PBEsol gives TiV2Al intermetallic [I4/mmm, #139] a magnetic moment per formula unit of 0.00 μB.